Computed values

Sr0.5Pb0.5ZrO3/Sr0.5Pb0.5Zr0.5Ti0.5O3 on BaSnO3(001) | a dielectric-dependent hybrid+SOC | valence band lineup (Sr$_{0.5}$Pb$_{0.5}$ZrO$_3$ measured from Sr$_{0.5}$Pb$_{0.5}$Zr$_{0.5}$Ti$_{0.5}$O$_3$) -0.040 eV | theoretical bandgap of Sr$_{0.5}$Pb$_{0.5}$ZrO$_3$ 4.332 eV | theoretical bandgap of Sr$_{0.5}$Pb$_{0.5}$Zr$_{0.5}$Ti$_{0.5}$O$_3$ 3.319 eV
β-Ga$_{1.25}$Al$_{0.75}$O$_3$/β-AlGa$_{0.75}$In$_{0.25}$O$_3$ heterostructure, strained to β-Ga$_2$O$_3$ ($\bar{2}$01) | a dielectric-dependent hybrid+SOC (remark: this method failed a lab check: barrier for holes) | valence band lineup (β-Ga1.25Al0.75O3 measured from β-AlGa0.75In0.25O3) -0.059 eV
KNbO$_3$/LaY$_{0.5}$Al$_{0.5}$O$_3$ heterostructure, strained to SrTiO$_3$ (001) | a dielectric-dependent hybrid+SOC | valence band lineup (KNbO3 measured from LaY0.5Al0.5O3) 0.073 eV | theoretical bandgap of KNbO$_3$ 2.983 eV | theoretical bandgap of LaY0.5Al0.5O3 6.823 eV
β-Al0.25Ga1.75O3/β-AlIn0.25Ga0.75O3 on β-Ga2O3(010) | a dielectric-dependent hybrid+SOC (remark: this method failed a lab check: barrier for holes) | valence band lineup (β-Al$_{0.25}$Ga$_{1.75}$O$_3$ measured from β-AlIn$_{0.25}$Ga$_{0.75}$O$_3$) 0.132 eV